Computed values

TiGeO3 (No. 87), holes by HSE06+SOC => thermoelectric power (TEP) at 600 K with doping of 1e+18 per cubic centimetre 643 uV/K, thermoelectric power (TEP) at 600 K with doping of 1e+19 per cubic centimetre 446 uV/K, thermoelectric power (TEP) at 600 K with doping of 1e+20 per cubic centimetre 260 uV/K, thermoelectric power (TEP) at 600 K with doping of 1e+21 per cubic centimetre 132 uV/K